Simulation summary

compound; space group; functional; result
NiPS4; P-1; r2SCAN meta-GGA; "cell volume 246.8 Å³; number of formula units Z 2"
NiPtIr2Si4; Pm; DFT (PBE); "unit cell volume (8 atoms) 113.9 Å³; volume per atom 14.24 Å³"
SiBi; P6_3/mmc; r2SCAN meta-GGA; unit cell volume (8 atoms) 254.5 Å³
Ti2FeNiSb2; R3m; r2SCAN meta-GGA; cell volume V (hexagonal axes, 18 atoms) 305.5 Å³
BaMg2AgIn; Fmm2; PET-OMAD-S (machine-learned potential); unit cell volume (20 atoms) 549.1 Å³
AgCs2IBr2; Pnma; HSEsol; cell volume (24 atoms) 966.5 Å³
ZnZr5Ge3; P6_3/mcm; DFT-LDA; "unit cell volume (18 atoms) 322.0 Å³; volume per atom 17.89 Å³"
SnAu4Ca; F-43m; r2SCAN meta-GGA; "unit cell volume 495.6 Å³; number of formula units Z 4"
K4H2SeSI2; Pm; r2SCAN meta-GGA; "cell volume V 324.8 Å³; number of formula units Z 1"
ZrNb3Fe4P4; Pm; MACE-MPA-0 (machine-learned potential); "unit cell volume 157.3 Å³; number of atoms in the cell 12"
BaZn3Al; I4mm; optPBE-vdW; "unit-cell volume 232.7 Å³; number of atoms in the cell 10"
Pd2Si5GeP4; P1; PET-MAD-S 1.6 (machine-learned potential); "volume of the conventional unit cell 209.2 Å³; number of formula units Z 1; volume per atom 17.44 Å³"